{"compound": "monoclinic Ta2NiGe", "space_group": "P2_1/m, No. 11", "method": "DFT (r2SCAN)", "interband imaginary permittivity ε″ at 0.5 eV": 56, "interband imaginary permittivity ε″ at 0.75 eV": 36, "interband imaginary permittivity ε″ at 1 eV": 29, "interband imaginary permittivity ε″ at 1.25 eV": 26, "interband imaginary permittivity ε″ at 1.5 eV": 23, "interband imaginary permittivity ε″ at 2 eV": 18}
{"compound": "tetragonal ordered Mg0.25Zn0.75Ni", "space_group": "P4/mmm, No. 123", "method": "DFT (r2SCAN)", "interband imaginary permittivity ε″ at 3 eV": 6.9, "interband imaginary permittivity ε″ at 5 eV": 6.1}
{"compound": "hexagonal YFe6Si6", "space_group": "P6/mmm, No. 191", "method": "DFT (r2SCAN)", "interband imaginary permittivity ε″ at 0.5 eV": 53, "interband imaginary permittivity ε″ at 0.75 eV": 39, "interband imaginary permittivity ε″ at 1 eV": 37, "interband imaginary permittivity ε″ at 1.25 eV": 28, "interband imaginary permittivity ε″ at 1.5 eV": 23, "interband imaginary permittivity ε″ at 2 eV": 20}
{"compound": "hexagonal MnRhGe", "space_group": "P6_3/mmc, No. 194", "method": "DFT (r2SCAN)", "interband imaginary permittivity ε″ at 3 eV": 10, "interband imaginary permittivity ε″ at 5 eV": 9.0}
{"compound": "orthorhombic Ca2Au3Ga4", "space_group": "Cmce, No. 64", "method": "DFT (r2SCAN)", "interband imaginary permittivity ε″ at 3 eV": 7.4, "interband imaginary permittivity ε″ at 5 eV": 5.5}
{"compound": "cubic Li2PdAl", "space_group": "F-43m, No. 216", "method": "DFT (r2SCAN)", "interband imaginary permittivity ε″ at 3 eV": 3.2, "interband imaginary permittivity ε″ at 5 eV": 6.4}
{"compound": "hexagonal Nb4GaC2Sb", "space_group": "P-6m2, No. 187", "method": "DFT (r2SCAN)", "interband imaginary permittivity ε″ at 3 eV": 16, "interband imaginary permittivity ε″ at 5 eV": 11}
{"compound": "tetragonal YRu2Al2B", "space_group": "P4/mmm, No. 123", "method": "DFT (r2SCAN)", "interband imaginary permittivity ε″ at 3 eV": 12, "interband imaginary permittivity ε″ at 5 eV": 8.8}
{"compound": "monoclinic YbBeH4", "space_group": "C2/c, No. 15", "method": "DFT (r2SCAN)", "interband imaginary permittivity ε″ at 0.5 eV": 10, "interband imaginary permittivity ε″ at 0.75 eV": 12, "interband imaginary permittivity ε″ at 1 eV": 7.4, "interband imaginary permittivity ε″ at 1.25 eV": 5.0, "interband imaginary permittivity ε″ at 1.5 eV": 4.0, "interband imaginary permittivity ε″ at 2 eV": 2.8}
{"compound": "rhombohedral SrPb2As2", "space_group": "R-3m, No. 166", "method": "r²SCAN+rVV10", "interband imaginary permittivity ε″ at 3 eV": 22, "interband imaginary permittivity ε″ at 5 eV": 5.6}
{"compound": "Sr2Ir3CuSb4", "space_group": "P-4m2", "method": "DFT (r2SCAN)", "interband imaginary permittivity ε″ at 3 eV": 6.8, "interband imaginary permittivity ε″ at 5 eV": 8.3}
{"compound": "AgBi2SbTe4", "space_group": "P2/m", "method": "r²SCAN+rVV10", "interband imaginary permittivity ε″ at 0.5 eV": 63, "interband imaginary permittivity ε″ at 0.75 eV": 19, "interband imaginary permittivity ε″ at 1 eV": 16, "interband imaginary permittivity ε″ at 1.25 eV": 36, "interband imaginary permittivity ε″ at 1.5 eV": 41, "interband imaginary permittivity ε″ at 2 eV": 32}